Computed values

compound; space group; system; functional; result
CrMnN4Sr2; Pmmn; -; r²SCAN; Curie-Weiss temperature θCW -510 K
CsCl-type PtZr; -; (111)-oriented surface, terminated by Zr over Pt; r²SCAN; vacuum work function 3.20 eV